Computed values

## FeAl<sub>2</sub> in Pnma
r2SCAN meta-GGA results
bulk modulus: 114 GPa